First-principles data

## VSrO3 (No. 11), (001)-oriented surface, terminated by O over Sr
r²SCAN+U results
position of filled surface states above the valence band edge: 0.12 eV
directionally averaged tensile surface stress: 0.2 N/m

## Ca2GeAs2 (P21/c)
r2SCAN results
B/G: 1.62
longitudinal acoustic velocity: 4.56 km/s
transverse elastic wave velocity v_t: 2.65 km/s
average sound velocity: 2.94 km/s
Debye temperature θ_D: 302 K
amorphous limit of the lattice thermal conductivity: 0.65 W m-1 K-1

## Cu5Mn2P4O18H2 (No. 2)
r²SCAN+U results
magnetization M: 0.00 Bohr magnetons per atom

## Bi2P4O13 (C2/c), Cl on O's site, site 8f at 0.11 0.49 0.39
r²SCAN with HSE06 band edges results
remark: further charges may be stable
(+1/-1) charge transition level above the VBM: 3.74 eV
(+1/-1) charge transition level below the CBM: 2.60 eV

## Ca3SiO5 (No. 186), T = 300 K
r2SCAN results
phonon thermal conductivity (κ_ph): 3.5 W m-1 K-1
lattice thermal conductivity κ_pure of isotopically pure material: 3.5 W m-1 K-1
lattice thermal conductivity κ_L for 100 nm grains: 2.9 W m-1 K-1
thermal diffusivity α (lattice only): 1.5 mm²/s
C_V/V: 2.28 MJ/(m³ K)
heat-capacity-weighted anharmonic phonon linewidth as a percentage of frequency: 2.5

## Mn3Al (Pmmm)
r2SCAN results
interband part of Im ε(ω) at a photon energy of 0.5 eV: 56
interband part of Im ε(ω) at a photon energy of 0.75 eV: 32
interband part of Im ε(ω) at a photon energy of 1 eV: 40
interband part of Im ε(ω) at a photon energy of 1.25 eV: 37
interband part of Im ε(ω) at a photon energy of 1.5 eV: 35
interband part of Im ε(ω) at a photon energy of 2 eV: 22

## RbCl (R3m)
HISS results
calculated E_g: 6.66 eV
observed: RbCl (NaCl structure, Fm-3m): band gap = 8.5 eV

## ZrSc3Sb4 (No. 65)
r²SCAN+rVV10 results
elastic stiffness constant C44: 30.2 GPa
elastic stiffness constant C55: 81.1 GPa
elastic stiffness constant C66: 30.1 GPa

## SrAs (P-6m2)
r²SCAN+rVV10 and r²SCAN results
piezoelectric stress coefficient e_33 maximized over crystal orientation: 0.18 C/m²
highest longitudinal piezoelectric charge constant d: 3.8 pC/N
max. shear d coefficient: 7.5 pC/N
magnitude of the hydrostatic piezoelectric coefficient d_h: 0.0 pC/N
largest longitudinal open-circuit electric field per unit uniaxial stress: 44.6 mV m/N
max. coupling kt²: 0.4 %

## Hf3Ti2Sn3 (P63/mcm)
r2SCAN results
formation energy from the elements: -0.48 eV/atom

## PbNa3K3Cl8 (No. 166)
r²SCAN+rVV10 results
effective mass of electrons: 0.96 m₀

## Cu on a 3C-SiC(110) substrate
r²SCAN with HSE06 band edges results
remark: this method failed its lab check
n-SBH: 0.68 eV
p-SBH: 1.54 eV
observed: Cu on SiC (6H): Schottky barrier for electrons = 1.26 eV ((0001) face, laterally homogeneous, image-force corrected, I/V), Schottky barrier for holes = 1.22 eV (300 K, p-type, I-V)

## Ni2CoMoSi5 (No. 44)
PBEsol results
density of states within about 0.2 eV of the Fermi energy: 0.567 states/eV per atom

## ZnCu2NiY (No. 44)
r2SCAN results
EFG tensor eigenvalue V_zz for Zn: 1.28 ×10²¹ V/m²
η of the EFG at Zn: 0.82
magnitude of e²qQ/h at the Zn site: 3.78 MHz
frequency of the uppermost Zn NQR line: 1.03 MHz

## Al2MgTe3Se (No. 1)
r2SCAN results
powder SHG coefficient: 19.7 pm/V
maximum second-order NLO coefficient d for co-polarized fundamental and SH waves: 31.9 pm/V
Miller's delta: 0.154 pm/V

## CmSi2 (No. 141)
r2SCAN results
curium 6d projected DOS at the Fermi energy per eV per curium atom: 0.39
curium 5f projected DOS at the Fermi energy per eV per curium atom: 0.25
Si 3p contribution to N(E_F) in states per eV per Si atom: 0.20